Calculated properties

| crystal | symmetry | method | cell volume (112 atoms) [Å³] |
|---|---|---|---|
| N-Nb2O5 | C2/m, #12 | optB88-vdW | 1607 |